compound, symmetry, functional, remark, total magnetic moment per formula unit [μB]
NiLi3F6, C2/m, r2SCAN+U, the magnetic order is undecided, 1.0